* monoclinic La2BiO5 in C2, monoclinic: DFT (r2SCAN) (remark: signs depend on the cell's orientation) piezoelectric constant e14 -0.08 C m⁻², piezoelectric constant e16 -0.24 C m⁻², piezoelectric constant e21 0.21 C m⁻², piezoelectric constant e22 -0.60 C m⁻², piezoelectric constant e23 0.22 C m⁻², piezoelectric constant e25 -0.02 C m⁻²
* tetragonal La2Cu2O5 in P4_2/m, tetragonal, temperature: 300 K: DFT (r2SCAN) 50% quantile of the κL-weighted phonon frequency distribution 53 cm⁻¹, 90% quantile of the κL-weighted phonon frequency distribution 198 cm⁻¹
* tetragonal TaMnIrZn in I-4m2, tetragonal: DFT (r2SCAN) per-atom electron population of the occupied Ta(5d) states 4.3, normalized first moment of the occupied Ta 5d projected density of states about EF -3.08 eV, per-atom electron population of the occupied Mn(3d) states 5.7, normalized first moment of the occupied Mn 3d projected density of states about EF -3.07 eV, per-atom electron population of the occupied Ir(5d) states 8.0, normalized first moment of the occupied Ir 5d projected density of states about EF -3.64 eV
* triclinic C9H16ClNO5 in P-1, triclinic: r²SCAN+rVV10 average Bader volume per C atom 9.1 Å3, average Bader volume per H atom 3.8 Å3, average Bader volume per O atom 18.0 Å3, average Bader volume per N atom 11.9 Å3, average Bader volume per Cl atom 32.0 Å3
* monoclinic Sr2RhSbO6 in P2_1/c, monoclinic, N_O center, 4e (0.32, 0.01, 0.26): r²SCAN with HSE06 band edges (remark: further charges may be stable) 300 K emission peak width (FWHM) for capture of a VBM hole by the -1 charge state 0.39 eV
* Co2PdGe2 in P4/mbm: DFT (r2SCAN) average Bader volume per Co atom 11.1 Å3, average Bader volume per Pd atom 15.9 Å3, average Bader volume per Ge atom 12.9 Å3
* orthorhombic CaSnPbTe3 in Imm2, orthorhombic: PET-OMAD-S (machine-learned potential) mixing enthalpy with respect to Immm CaPb2Te3 and Immm CaSn2Te3 0.756 meV/atom
* zinc-blende ZnS in F-43m, C on S's site: r²SCAN with HSE06 band edges zero-phonon line for hole capture in charge state -2 2.04 eV, Franck–Condon relaxation energy on hole trapping by the -2 charge state 0.41 eV, mean phonon energy Eph for capture of a hole by the -2 charge state 35 meV, S (Huang–Rhys, lower bound) for h⁺ capture at q = -2 11.7, ΔEb (classical, nonradiative hole capture, q = -2) 1.63 eV, Eem (radiative h⁺ capture, initial charge -2) 1.63 eV
* tetragonal TiCuGaSi in P4/nmm, tetragonal: DFT (r2SCAN) bulk elastic modulus 128 GPa
* wolframite indium niobate, Cl_O center, at (x, y, z) = (0.24, 0.12, 0.6), Wyckoff 4g: r²SCAN with HSE06 band edges zero-phonon line for hole capture in charge state 0 3.91 eV, Franck–Condon relaxation energy on hole trapping by the 0 charge state 0.84 eV, mean phonon energy Eph for capture of a hole by the 0 charge state 73 meV, S (Huang–Rhys, lower bound) for h⁺ capture at q = 0 11.6, ΔEb (classical, nonradiative hole capture, q = 0) 2.81 eV, Eem (radiative h⁺ capture, initial charge 0) 3.07 eV
* tetragonal La5AsTe4 in I4/mmm, tetragonal: r²SCAN+rVV10 real part ε1 of the complex permittivity for 633 nm light 3.2, imaginary part of the dielectric function at 633 nm 3.4
* chalcopyrite zinc germanium nitride: DFT (PBEsol) lowest optical phonon frequency at Γ (imaginary shown as negative) 165.6 cm⁻¹, ε∞ (isotropic average) 6.138, mean κ_lat (T = 300 K) 61.99 W/m·K, κL perpendicular to c at 300 K 59.28 W/m·K, lattice thermal conductivity in the c direction at 300 K 67.42 W/m·K, Tr(κL)/3 at 300 K with zero isotopic mass variance 67.85 W/m·K